First-principles data

thallium bismuth chloride (TlBiCl4) in C2/c by r²SCAN+rVV10 → field gradient Vzz (Tl) -7.15 ×10²¹ V/m², field gradient's asymmetry (Tl) 0.63, field gradient Vzz (Bi) 7.47 ×10²¹ V/m², field gradient's asymmetry (Bi) 0.55, quadrupole coupling size (Bi) 76.3 MHz, highest NQR line (Bi) 12.4 MHz
Cs-K-In-Bi compound CsK2InBi2 in Ibam by r²SCAN+rVV10 → quadrupole coupling size (K) 3.16 MHz, highest NQR line (K) 1.60 MHz, field gradient Vzz (In) -0.89 ×10²¹ V/m², field gradient's asymmetry (In) 0.68, quadrupole coupling size (In) 16.7 MHz, highest NQR line (In) 2.68 MHz
scandium gallium oxide (Sc4Ga2O) in I4/mmm by r2SCAN → bulk modulus 94 GPa
ordered Ge0.25Si0.75 in R-3, +1% isotropic strain within the (0001) plane by r2SCAN → lattice constant a 9.603 Å, lattice constant c 5.785 Å, density 3.383 g/cm³, mean distance to the nearest neighbour 2.350 Å, shortest distance from Si to its first shell of neighbours 2.323 Å, longest distance from Si to its first shell of neighbours 2.466 Å
potassium sodium mercury fluoride (KNa2HgF8) in P2/m by r2SCAN → energy above hull 26 meV/atom, cohesive energy 2.82 eV/atom, density 3.88 g/cm³, formation energy with spin-orbit coupling -1.954 eV/atom
rubidium calcium tin bromide (Rb3CaSn2Br9) in P-3m1 by r²SCAN+rVV10 → volume 37.7 Å³ per atom
Ag3 F6 Na3 O6 W2 in R-3, point defect Nb_{W} by r²SCAN with HSE06 band edges (remark: further charges may be stable) → transition level above valence band (0/-1) 1.33 eV, transition level below conduction band (0/-1) 2.69 eV
Au2 Cu1 P1 S4 in P1 by r2SCAN → mean Bader charge (Cu) 0.58 e, mean Bader charge (Au) 0.17 e, mean Bader charge (P) 1.24 e, mean Bader charge (S) -0.54 e
C15H11ClN2O3 in P-1 by r²SCAN+rVV10 → energy above hull 369 meV/atom, cohesive energy 5.12 eV/atom, density 1.50 g/cm³
MgAgAs-type ErNiSb, evaluated at temperature T = 300 K by r2SCAN → cubic forces at classical thermal displacements percent of harmonic 14, four phonon percent of heat carrying phonons scattering 7, tunnelling percent of conductivity 1
Ir-Rh-Cu compound Ir2Rh2Cu in Cm, at 10 GPa by r2SCAN → lowest optical phonon at the zone centre (negative if imaginary) 151.9 cm⁻¹
Na2Ni3(PO4)2(OH)2 in C2/m by r²SCAN+DMFT at 600 K, paramagnetic → largest instantaneous local moment along one axis by DMFT 1.91 μB, paramagnet's largest lasting local moment along one axis by DMFT 1.89 μB, gap of the paramagnet by DMFT 6.5 eV